Simulation summary

r2SCAN run on BaCr2MgO8 in P-3m1, trigonal finished: electronic contribution to the dielectric constant = 3.14, ε_ion = 5.65, refractive index n = 1.77, birefringence = 0.113, reflectivity below the band gap = 0.078, electronic contribution to the polarizability = 18.4 Å³ per formula unit
LAK run on alpha-OSn in P4/nmm, tetragonal finished: formation energy = -1.4 eV atom⁻¹ [measured: formation enthalpy = -285.8 kJ/mol, or -1.481 eV/atom (298 K)]
r2SCAN with HSE06 band edges run on IrPTe in Pbca, orthorhombic, Ge dopant on a P site (Ge(P)), in the growth that favours it most finished: formation energy (charge 0, Fermi level at VBM) = 1.19 eV, formation energy (charge -1, Fermi level at VBM) = 1.20 eV
r2SCAN run on RbS2Sc in R-3m, rhombohedral finished: hole effective mass mh* in the (001) plane = 0.54 m0, hole effective mass along c = 5.7 m0
r2SCAN run on NiRhAl2 in Pmma finished: DOS at EF = 0.42 per eV per atom
r2SCAN+U and HSE06 run on GeMnO6Te in P312, trigonal (remark: signs depend on the cell's orientation) finished: piezoelectric modulus d14 = -1.5 pC/N, piezoelectric modulus d22 = -0.1 pC/N
HSE06 run on Ga2Al2As2O9 in Pbam finished: computed band gap Eg = 5.0 eV
r2SCAN run on Hg15Ni13O28 in P-3, trigonal finished: compression modulus = 126 GPa
r2SCAN run on LaPt2SnSi in P4/nmm finished: % change in a per 1% change in cell volume = 0.42, relative change in cell parameter c (%) for a relative volume change of 1% = 0.16
r2SCAN run on IrLa3Pt2 in C2/m, monoclinic finished: perceptual lightness L* = 66, CIE a* = 0.00, CIE b* = -5, C* (CIELAB color) = 5
HSE06 run on AsCa2Ni3 in R-3m, rhombohedral finished: min. optical phonon freq. at Γ (imag. as negative) = 110.2 cm-1
r2SCAN+rVV10 shifted to the HSE06 gap run on BeK4P2 in R-3m, rhombohedral finished: n(E ⊥ c) at 589 nm = 2.20, refractive index n in the crystallographic c direction at λ = 589 nm = 2.68